Simulation summary

## strontium gallium tantalate in No. 87, N_O center, Wyckoff position 4e at (0, 0, 0.25)
r2SCAN with HSE06 band edges results
remark: further charges may be stable
ZPL energy for electron capture by the 0 charge state: 3.86 eV
E_rel (e⁻ capture at q = 0): 1.34 eV
⟨ħω⟩ (e⁻ capture, initial q = 0): 53 meV
lower-bound estimate of the Huang–Rhys parameter S for electron trapping in charge state 0: 25.1
luminescence band maximum for radiative capture of an electron by the defect with charge 0: 2.52 eV

## K3MnCrO8 in No. 160, H_i center
r2SCAN with HSE06 band edges results
remark: further charges may be stable; Its formation energy is below zero at every Fermi level, so either the crystal takes up this defect in bulk, or a competing phase that would limit it isn't listed
ZPL (h⁺ capture at q = 0): 0.78 eV
relaxation energy for hole capture in charge state 0: 0.69 eV
⟨ħω⟩ (h⁺ capture, initial q = 0): 78 meV
lower limit of the Huang-Rhys parameter for hole capture at q = 0: 8.8
classical hole capture barrier from the configuration coordinate diagram (initial charge 0): 0.00 eV

## C-type dysprosium oxide, Cr_Dy center, crystallographic site 8a located at 0, 0, 0
HSE results
ZPL energy for electron capture by the +1 charge state: 4.15 eV
E_rel (e⁻ capture at q = +1): 1.13 eV
⟨ħω⟩ (e⁻ capture, initial q = +1): 68 meV
lower-bound estimate of the Huang–Rhys parameter S for electron trapping in charge state +1: 16.7
classical barrier for nonradiative electron capture in the +1 charge state: 2.01 eV
luminescence band maximum for radiative capture of an electron by the defect with charge +1: 3.02 eV

## cubic Zn2Ti3O8, Zn_i center
r2SCAN with HSE06 band edges results
remark: further charges may be stable
ZPL (h⁺ capture at q = +1): 3.73 eV
relaxation energy for hole capture in charge state +1: 0.72 eV
⟨ħω⟩ (h⁺ capture, initial q = +1): 74 meV
lower limit of the Huang-Rhys parameter for hole capture at q = +1: 9.7
classical hole capture barrier from the configuration coordinate diagram (initial charge +1): 3.14 eV
luminescence band maximum for radiative capture of a hole by the defect with charge +1: 3.01 eV

## C12H10CdN2O8 in No. 13, V_N center
r2SCAN+rVV10 with HSE06 band edges results
remark: Its formation energy is below zero at every Fermi level, so either the crystal takes up this defect in bulk, or a competing phase that would limit it isn't listed
ZPL energy for electron capture by the +1 charge state: 1.91 eV
E_rel (e⁻ capture at q = +1): 0.67 eV
⟨ħω⟩ (e⁻ capture, initial q = +1): 121 meV
classical barrier for nonradiative electron capture in the +1 charge state: 0.58 eV
luminescence band maximum for radiative capture of an electron by the defect with charge +1: 1.24 eV
PL FWHM (300 K, electron capture, initial charge +1): 0.67 eV

## potassium uranate in No. 139, V_O center, Wyckoff position 4e at (0, 0, 0.15)
r2SCAN with HSE06 band edges results
remark: further charges may be stable
ZPL energy for electron capture by the +2 charge state: 2.02 eV
E_rel (e⁻ capture at q = +2): 0.76 eV
classical barrier for nonradiative electron capture in the +2 charge state: 0.52 eV
luminescence band maximum for radiative capture of an electron by the defect with charge +2: 1.26 eV

## InGa2As3 in No. 9, As_Ga center, crystallographic site 4a located at 0.0, 0.42, -0.0
r2SCAN+rVV10 with HSE06 band edges results
ZPL energy for electron capture by the +2 charge state: 0.59 eV
E_rel (e⁻ capture at q = +2): 0.18 eV
⟨ħω⟩ (e⁻ capture, initial q = +2): 22 meV
lower-bound estimate of the Huang–Rhys parameter S for electron trapping in charge state +2: 8.5
classical barrier for nonradiative electron capture in the +2 charge state: 0.23 eV
luminescence band maximum for radiative capture of an electron by the defect with charge +2: 0.41 eV

## rhombohedral barium titanate, Cu_i center
r2SCAN with HSE06 band edges results
remark: further charges may be stable
ZPL (h⁺ capture at q = +1): 2.59 eV
relaxation energy for hole capture in charge state +1: 1.60 eV
luminescence band maximum for radiative capture of a hole by the defect with charge +1: 0.99 eV
spectral width of the emission at T = 300 K (h⁺ capture, initial q = +1): 0.74 eV

## HfS2 in Fd-3m, Eu on Hf's site
r2SCAN with HSE06 band edges results
remark: further charges may be stable
ZPL energy for electron capture by the 0 charge state: 1.05 eV
E_rel (e⁻ capture at q = 0): 0.21 eV
luminescence band maximum for radiative capture of an electron by the defect with charge 0: 0.85 eV
PL FWHM (300 K, electron capture, initial charge 0): 0.24 eV

## zinc oxide, P_O center
HSE results
ZPL (h⁺ capture at q = -1): 1.74 eV
⟨ħω⟩ (h⁺ capture, initial q = -1): 53 meV

## ordered BeGeAs0.5P1.5 in No. 5, substitutional vanadium on the germanium site
r2SCAN with HSE06 band edges results
ZPL energy for electron capture by the 0 charge state: 0.85 eV
E_rel (e⁻ capture at q = 0): 0.12 eV
⟨ħω⟩ (e⁻ capture, initial q = 0): 47 meV
lower-bound estimate of the Huang–Rhys parameter S for electron trapping in charge state 0: 2.6
classical barrier for nonradiative electron capture in the 0 charge state: 1.08 eV
luminescence band maximum for radiative capture of an electron by the defect with charge 0: 0.73 eV

## antifluorite dimagnesium carbide, Al_C center
r2SCAN with HSE06 band edges results
ZPL (h⁺ capture at q = -1): 1.16 eV
relaxation energy for hole capture in charge state -1: 0.30 eV
⟨ħω⟩ (h⁺ capture, initial q = -1): 53 meV
lower limit of the Huang-Rhys parameter for hole capture at q = -1: 5.7
classical hole capture barrier from the configuration coordinate diagram (initial charge -1): 0.61 eV
luminescence band maximum for radiative capture of a hole by the defect with charge -1: 0.86 eV

## bismuth orthoborate in No. 14, Be_B center
r2SCAN with HSE06 band edges results
remark: further charges may be stable
ZPL energy for electron capture by the 0 charge state: 4.04 eV
E_rel (e⁻ capture at q = 0): 1.31 eV
⟨ħω⟩ (e⁻ capture, initial q = 0): 57 meV
lower-bound estimate of the Huang–Rhys parameter S for electron trapping in charge state 0: 23.0
classical barrier for nonradiative electron capture in the 0 charge state: 1.43 eV
luminescence band maximum for radiative capture of an electron by the defect with charge 0: 2.73 eV

## wurtzite aluminum antimonide, V_Sb center
r2SCAN+rVV10 with HSE06 band edges results
remark: further charges may be stable
ZPL (h⁺ capture at q = -3): 0.95 eV
relaxation energy for hole capture in charge state -3: 0.07 eV
luminescence band maximum for radiative capture of a hole by the defect with charge -3: 0.88 eV
spectral width of the emission at T = 300 K (h⁺ capture, initial q = -3): 0.14 eV

## alpha-beryllium chloride in No. 72, S_Cl center
r2SCAN+rVV10 with HSE06 band edges results
ZPL energy for electron capture by the 0 charge state: 4.29 eV
E_rel (e⁻ capture at q = 0): 0.66 eV
⟨ħω⟩ (e⁻ capture, initial q = 0): 69 meV
lower-bound estimate of the Huang–Rhys parameter S for electron trapping in charge state 0: 9.6
classical barrier for nonradiative electron capture in the 0 charge state: 4.98 eV
luminescence band maximum for radiative capture of an electron by the defect with charge 0: 3.63 eV

## Ba3TiS5 in I4/mcm, K on Ba's site, site 8h at 0.16 0.66 0
r2SCAN+rVV10 with HSE06 band edges results
ZPL energy for electron capture by the 0 charge state: 1.86 eV
E_rel (e⁻ capture at q = 0): 0.30 eV
⟨ħω⟩ (e⁻ capture, initial q = 0): 23 meV
lower-bound estimate of the Huang–Rhys parameter S for electron trapping in charge state 0: 12.9
classical barrier for nonradiative electron capture in the 0 charge state: 2.01 eV
luminescence band maximum for radiative capture of an electron by the defect with charge 0: 1.56 eV

## NaZnP in No. 129, C_P center
r2SCAN with HSE06 band edges results
ZPL energy for electron capture by the 0 charge state: 1.36 eV
E_rel (e⁻ capture at q = 0): 0.38 eV
⟨ħω⟩ (e⁻ capture, initial q = 0): 28 meV
lower-bound estimate of the Huang–Rhys parameter S for electron trapping in charge state 0: 13.3
classical barrier for nonradiative electron capture in the 0 charge state: 0.63 eV
luminescence band maximum for radiative capture of an electron by the defect with charge 0: 0.98 eV

## Sr3B2S6 in No. 15, Li_Sr center, Wyckoff position 4e at (0, 0.02, 0.25)
r2SCAN with HSE06 band edges results
ZPL energy for electron capture by the 0 charge state: 2.47 eV
E_rel (e⁻ capture at q = 0): 0.73 eV
⟨ħω⟩ (e⁻ capture, initial q = 0): 40 meV
lower-bound estimate of the Huang–Rhys parameter S for electron trapping in charge state 0: 18.2
classical barrier for nonradiative electron capture in the 0 charge state: 1.04 eV
luminescence band maximum for radiative capture of an electron by the defect with charge 0: 1.74 eV

## MgSb2O4 in P42/mbc, interstitial H
r2SCAN with HSE06 band edges results
ZPL (h⁺ capture at q = -1): 2.47 eV
relaxation energy for hole capture in charge state -1: 1.21 eV
luminescence band maximum for radiative capture of a hole by the defect with charge -1: 1.26 eV
spectral width of the emission at T = 300 K (h⁺ capture, initial q = -1): 0.62 eV

## tetragonal scheelite BiVO4 in I41/a, Bi on V's site
r2SCAN with HSE06 band edges results
remark: further charges may be stable
ZPL (h⁺ capture at q = -1): 1.67 eV
relaxation energy for hole capture in charge state -1: 0.73 eV
⟨ħω⟩ (h⁺ capture, initial q = -1): 67 meV
lower limit of the Huang-Rhys parameter for hole capture at q = -1: 10.9
luminescence band maximum for radiative capture of a hole by the defect with charge -1: 0.94 eV

## zinc telluride, H_Te center
r2SCAN+rVV10 with HSE06 band edges results
ZPL energy for electron capture by the 0 charge state: 1.47 eV
E_rel (e⁻ capture at q = 0): 1.22 eV

## Cd5OS4 in No. 119, N_S center, 4f site at (0, 0.5, 0.66)
r2SCAN with HSE06 band edges results
ZPL energy for electron capture by the 0 charge state: 0.93 eV
E_rel (e⁻ capture at q = 0): 0.45 eV
⟨ħω⟩ (e⁻ capture, initial q = 0): 31 meV
lower-bound estimate of the Huang–Rhys parameter S for electron trapping in charge state 0: 14.3
classical barrier for nonradiative electron capture in the 0 charge state: 0.13 eV
luminescence band maximum for radiative capture of an electron by the defect with charge 0: 0.48 eV

## Sr2DyNbO6 in P21/c, V on Nb's site
r2SCAN with HSE06 band edges results
remark: further charges may be stable
ZPL (h⁺ capture at q = -1): 3.18 eV
relaxation energy for hole capture in charge state -1: 0.82 eV
⟨ħω⟩ (h⁺ capture, initial q = -1): 77 meV
lower limit of the Huang-Rhys parameter for hole capture at q = -1: 10.7
classical hole capture barrier from the configuration coordinate diagram (initial charge -1): 1.69 eV
luminescence band maximum for radiative capture of a hole by the defect with charge -1: 2.36 eV

## Ca2Ge7O16 in No. 117, Ge_i center
r2SCAN with HSE06 band edges results
remark: further charges may be stable
ZPL (h⁺ capture at q = 0): 3.46 eV
relaxation energy for hole capture in charge state 0: 1.43 eV
⟨ħω⟩ (h⁺ capture, initial q = 0): 49 meV
classical hole capture barrier from the configuration coordinate diagram (initial charge 0): 0.72 eV
luminescence band maximum for radiative capture of a hole by the defect with charge 0: 2.03 eV
spectral width of the emission at T = 300 K (h⁺ capture, initial q = 0): 0.72 eV